Formula & Space group & System & Functional & Remark & Result \\
\hline
tetragonal VCo$_{8}$ & I4/mmm & - & r²SCAN & - & atomic volume 11.0 A^3/atom \\
monoclinic RbCo$_{2}$F$_{6}$ & C2/m & - & r2SCAN+U & - & V$_{zz}$ at the Co nucleus 11.4 ×10²¹ V/m²; Co-site field-gradient asymmetry parameter 0.97; magnitude of the Co quadrupole coupling constant 115 MHz; highest Co NQR frequency 22.2 MHz \\
tetragonal Zn$_{4}$GeSTe$_{4}$ & I4mm & - & HSE06 & doubtful: it includes the strain energy of another functional's geometry & ΔE$_{f}$ -0.27 eV per atom \\
monoclinic Cu$_{3}$Te$_{4}$ & C2/m & - & r2SCAN+rVV10 & - & ΔE$_{f}$ -0.02 eV per atom \\
monoclinic BaMnGe$_{2}$S$_{6}$ & C2/c & - & r²SCAN & - & stiffness matrix element C$_{44}$ 23.8 GPa; stiffness matrix element C$_{55}$ 26.1 GPa; stiffness matrix element C$_{66}$ 23.4 GPa; stiffness matrix element C$_{15}$ 2.4 GPa; stiffness matrix element C$_{25}$ 1.8 GPa; stiffness matrix element C$_{35}$ 0.3 GPa \\
orthorhombic BaFeN$_{3}$ & Cmcm & - & r²SCAN & - & band-gap shift per unit pressure -20.5 meV/GPa; theoretical derivative of the band gap with respect to ln V 1.61 eV; theoretical hydrostatic deformation potential of the lowest direct gap (dE/d ln V) 0.37 eV; normalized volume derivative of the magnetic moment, (V/M)(dM/dV) 1.06; bulk modulus of elasticity 78.5 GPa \\
amorphous Fe-Co-Zr (26 at.% Co and 12 at.% Zr, balance Fe) & - & - & r²SCAN & a learned potential made the glass; some cells are partly ordered & ρ 7.78 g/cm^3 \\
hexagonal W$_{2}$N & P6$_{3}$/mmc & - & r²SCAN & without LO-TO splitting & maximum zone-center phonon frequency (no LO-TO splitting) 573 cm⁻¹ \\
orthorhombic Ba$_{2}$MnHfSe$_{5}$ & Cmc2$_{1}$ & calculated at 600 K & r2SCAN+rVV10 & - & lattice thermal conductivity κ$_{L}$ in the a direction 1.1 W m⁻¹ K⁻¹; κ$_{L}$ along b 0.45 W m⁻¹ K⁻¹; lattice thermal conductivity along [001] 0.51 W m⁻¹ K⁻¹ \\
monoclinic Cs$_{2}$NaRhI$_{4}$Br$_{2}$ & C2/m & - & PBEsol & doubtful & directionally averaged hole effective mass (harmonic mean) 1.207 m_0 \\
orthorhombic KMnScTe$_{3}$ & Cmcm & - & r2SCAN+rVV10 & - & Te 5s electron count per atom (filled states) 1.8; occupied Te 5s band centre relative to the VBM -10.54 eV; Te 5p electron count per atom (filled states) 4.8; occupied Te 5p band centre relative to the VBM -2.07 eV \\
tetragonal ordered Zn$_{0.5}$Hg$_{0.5}$Sn$_{0.5}$Ge$_{0.5}$P$_{2}$ & I$\bar{4}$ & - & PET-OMat-S (machine-learned potential) & - & Hill shear modulus 36.02 GPa; Hill-averaged Young's modulus 90.87 GPa; elastic stiffness coefficient c$_{11}$ 95.73 GPa; elastic stiffness coefficient c$_{12}$ 47.17 GPa; elastic stiffness coefficient c$_{13}$ 48.19 GPa; elastic stiffness coefficient c$_{33}$ 92.90 GPa \\
hcp Ga & P63/mmc & - & vdW-DF-cx & - & electronic density of states near the Fermi level (within about 0.2 eV) 0.382 states/eV per atom; average band velocity magnitude at E$_{F}$ 15.47 10⁵ m/s \\
trigonal YAlTeO$_{6}$ & P312 & (11$\bar{2}$2) surface plane & r²SCAN & - & surface energy per unit area 1.49 J m⁻² \\
NiAsO2 & P1 & - & HSE06 & - & magnitude of the largest Ni magnetic moment within atomic spheres 1.65 μ_B \\
cubic Ni$_{2}$PdTe$_{4}$ & Fd$\bar{3}$m & - & HSE06 & - & theoretical band gap 0.00 eV \\
ZrSn3O8 & Pmmm & - & r²SCAN & - & atomic volume 12.3 A^3/atom \\
monoclinic CsKCuBr$_{4}$ & P2$_{1}$/m & - & r2SCAN+U+rVV10 & - & Weiss temperature θ$_{W}$ -8.3 K \\
Pm-3m RuAl(111) on P-3m1 CaZn2P2(0001) & - & - & r2SCAN+rVV10 with HSE06 band edges & this method failed a lab check: a barrier's change between two metals on one substrate & electron barrier height 0.63 eV; hole barrier height 0.86 eV \\
rhombohedral PbY$_{2}$Br$_{2}$ & R$\bar{3}$m & - & r2SCAN+rVV10 & - & VB1–VB2 splitting 0.00 eV \\
rhombohedral La$_{3}$MgS$_{4}$ & R$\bar{3}$m & - & Meep, on r2SCAN & - & extinction ratio of the wire grid at 193 nm 30.2 dB; pass-axis transmittance of the wire grid at 193 nm 27 % \\
monoclinic K$_{2}$Au$_{2}$ThTe$_{4}$ & C2/m & - & r2SCAN+rVV10 shifted to the HSE06 gap & - & long-wavelength refractive index 2.90; high-frequency dielectric constant 8.39; refractive index at 589 nm 3.56; Δn(λ → ∞) 0.299; optical birefringence at 589 nm 0.751; direct absorption onset at α = 1 μm⁻¹ 1.47 eV \\
monoclinic LiYb$_{2}$Fe$_{2}$N$_{3}$ & C2/c & - & r²SCAN & - & first-neighbor distance r(Fe–N) 1.87 angstrom; first-neighbor distance r(Li–N) 1.99 angstrom; first-neighbor distance r(Yb–N) 2.33 angstrom \\
AgAlP2Se6 & C2 & - & r2SCAN+rVV10 shifted to the HSE06 gap & - & theoretical onset–gap separation (E$_{onset}$ − E$_{gap}$) 0.54 eV; direct absorption onset at α = 10 μm⁻¹ 2.76 eV; 589 nm absorption coefficient due to k-conserving transitions 0.00 per μm; ideal solar cell efficiency for a 0.5 μm thick absorber with direct absorption only 9.2 % \\